Calculated properties

Crystal & Space group & System & Theory & Remark & Result \\
\hline
InTeCl & P21/c & (100) surface, ending in TeCl over In & r2SCAN+rVV10 & - & surface energy σ 0.18 J/m2 \\
PdTe$_2$Se$_2$ & C2/m & - & r2SCAN+rVV10 & - & elastic modulus c$_{46}$ 3.4 GPa \\
HfZr$_2$Pd$_4$Sb$_4$ & I$\bar{4}$2m & - & r2SCAN + spin-orbit coupling & The undoped crystal's own electrons and holes change the coefficient by 10 μV/K or more up to 10¹⁸ per cm³ at 600 K and up to 10¹⁹ at 900 K, and the second set's often at heavier doping and lower temperature too. Those values hang on the gap, and on giving electrons and holes the same relaxation time. HSE06 gives these bands a gap of 0.77 eV & 600 K conductivity-to-relaxation-time ratio (undoped) 0.0099 ×10¹⁸ per Ω m s; 900 K conductivity-to-relaxation-time ratio (undoped) 0.19 ×10¹⁸ per Ω m s \\
Mg2AuAlSe4 & I-42m & holes & r2SCAN + spin-orbit coupling & - & peak thermoelectric power factor per relaxation time at room temperature 19 ×10¹⁰ W/(m K² s); peak thermoelectric power factor per relaxation time at 600 K 25 ×10¹⁰ W/(m K² s); peak thermoelectric power factor per relaxation time at 900 K 32 ×10¹⁰ W/(m K² s) \\